Simulation summary

## B19 PtV(001) slab (space group Pmma), 4.7 Å thick film
MACE-MPA-0 (machine-learned potential) results
surface energy: 1.64 J/m2

## PaKRb2S4 (space group P2/m)
HSE06 results
calculated band gap: 2.75 eV